TiAl$_{2}$ (I4$_{1}$/amd), +1.5% biaxial strain in (001), no Poisson relaxation by PBEsol+DMFT => γ 2.685 mJ/(mol K²)
TaRhPtCu (F-43m) by PBEsol+DMFT => γ 7.880 mJ/(mol K²)
C$_{20}$H$_{12}$N$_{4}$NiS$_{8}$ (P$\bar{1}$), under an applied pressure of 4 GPa by PBEsol+DMFT => γ 22.68 mJ/(mol K²)
Zr$_{2}$TiSe$_{3}$Te$_{3}$ (P3m1) by PBEsol+DMFT => γ 5.688 mJ/(mol K²)
Fe$_{2}$AgS$_{4}$ (Fd$\bar{3}$m) by PBEsol+DMFT (remark: not the ground state) => γ 59.276 mJ/(mol K²)
NiPt3Te4 (Fmmm) by PBEsol+DMFT => γ 3.928 mJ/(mol K²)
NbGe2O6 (P-31m) by PBEsol+DMFT => γ 21.501 mJ/(mol K²)
Fe2Si (P-62m), at 1.5 GPa by PBEsol+DMFT => γ 40.62 mJ/(mol K²)
Pt4CoNi (P4/nmm) by PBEsol+DMFT => γ 70.38 mJ/(mol K²)
Co$_{2}$Pt$_{2}$NiAl (C2/m), uniaxial strain ε = +1.5% along [001] by PBEsol+DMFT => γ 67.38 mJ/(mol K²)
ScTiPd (P$\bar{6}$2m), same cell size and shape as ScTiNi by PBEsol+DMFT => γ 5.475 mJ/(mol K²)
TiCo$_{2}$As$_{2}$ (P$\bar{3}$m1), uniaxial strain ε = +1% along [1$\bar{1}$00] by PBEsol+DMFT => γ 14.320 mJ/(mol K²)
HfCoCuAl (Pmm2), same cell size and shape as TiCoCuAl by PBEsol+DMFT => γ 6.932 mJ/(mol K²)
titanium diselenide (TiSe2) (P6$_{3}$/mmc) by PBEsol+DMFT => γ 1.494 mJ/(mol K²)
HfTaCoSi$_{2}$ (I$\bar{4}$m2) by PBEsol+DMFT => γ 24.865 mJ/(mol K²)
Ni2Sn3, (0001) film, about 12 Å thick by PBEsol+DMFT => γ 6.060 mJ/(mol K²)
Zr3TiMoC4 (Cm) by PBEsol+DMFT (remark: doubtful: differences from other cells or methods may come from unequal k-meshes, smearings or other settings) => γ 9.963 mJ/(mol K²)
Co$_{2}$AuSn$_{4}$ (R$\bar{3}$m) by PBEsol+DMFT => γ 10.570 mJ/(mol K²)
ZrNi$_{2}$Zn$_{3}$ (P6/mmm) by PBEsol+DMFT => γ 13.386 mJ/(mol K²)
CdIrNiPb (F$\bar{4}$3m) by PBEsol+DMFT => γ 9.432 mJ/(mol K²)
niobium dioxide (NbO2) (Fmm2) by PBEsol+DMFT => γ 6.690 mJ/(mol K²)
TiAlO3 (#148), biaxially strained by +1% in the (0001) plane, cell otherwise fixed by PBEsol+DMFT => γ 25.390 mJ/(mol K²)
cobalt(II) sulfide (CoS) (F$\bar{4}$3m) by PBEsol+DMFT => γ 8.758 mJ/(mol K²)
PdPt$_{2}$Sb$_{2}$ (R$\bar{3}$m) by PBEsol+DMFT => γ 4.340 mJ/(mol K²)
CoIn$_{2}$ (Fm$\bar{3}$m), same cell size and shape as PdIn$_{2}$ by PBEsol+DMFT => γ 12.255 mJ/(mol K²)
TiSn$_{2}$NbSe$_{3}$S$_{5}$ (Pm) by PBEsol+DMFT => γ 6.61 mJ/(mol K²)
ScBi3Ru2O9 (C2/m), at 5 GPa by PBEsol+DMFT => γ 47.38 mJ/(mol K²)
CaMnRhAs2 (F222) by PBEsol+DMFT => γ 11.795 mJ/(mol K²)
IrNi$_{2}$Cu$_{2}$ (Imm2) by PBEsol+DMFT => γ 26.680 mJ/(mol K²)
Mn$_{2}$InB$_{2}$ (Cmmm) by PBEsol+DMFT => γ 23.095 mJ/(mol K²)
ordered SnNi$_{2}$Se$_{0.5}$S$_{2.5}$ (Cm) by PBEsol+DMFT => γ 14.022 mJ/(mol K²)
Ca$_{4}$Co$_{3}$Ir$_{3}$Pb$_{2}$ (R$\bar{3}$m), under biaxial strain of +2% in the (0001) plane by PBEsol+DMFT => γ 231.7 mJ/(mol K²)